CsZnH₃ (space group #221) by SevenNet-0 (machine-learned potential) → volume of the conventional unit cell (Z = 1) 69.00 Å³
Ag₆InSb (space group #139) by r2SCAN → cell volume 308.9 Å³, number of formula units Z 2, volume per atom 19.30 Å³
ordered PbSe₀.₇₅Te₀.₂₅ (space group #65) by r2SCAN → cell volume 493.1 Å³, number of atoms in the cell 16, volume per atom 30.82 Å³
Ca2HgSi (space group Fm-3m) by TPSS → unit cell volume 401.9 Å³, number of atoms in the cell 16, volume per atom 25.12 Å³